Calculated properties

| Compound | Space group | System | Method | Remark | Result |
|---|---|---|---|---|---|
| melt-quenched amorphous silicon-nitrogen-oxygen (40 at.% Si, 40 at.% N and 20 at.% O) | - | Ni at an interstitial site | DFT-HSE06 | this method failed its lab check in oxides; a learned potential made the glass | standard deviation over sites of the transition level above valence band (+2/+1) 0.26 eV; standard deviation over sites of the transition level above valence band (+1/0) 0.51 eV |
| Cu2SbTe | P-6m2 | - | DFT-r2SCAN | - | electrons per atom (filled shells, Te 5s) 1.9; band centre from the Fermi level (filled shells, Te 5s) -11.98 eV; electrons per atom (filled shells, Te 5p) 4.4; band centre from the Fermi level (filled shells, Te 5p) -3.91 eV |
| Cu2ZnO4 | I41/amd | at 600 K | DFT-r2SCAN | - | lattice thermal conductivity 11 W/(m K); isotopically pure lattice thermal conductivity 12 W/(m K); lattice thermal conductivity in 100 nm grains 8.8 W/(m K); lattice thermal diffusivity 3.3 mm²/s; isochoric heat capacity 3.49 MJ/(m³ K); heat capacity weighted anharmonic linewidth percent of frequency 2.9 |
| AgRbK2OI2 | I4mm | - | DFT-PBEsol | without LO-TO splitting | top optical phonon 489 cm-1 |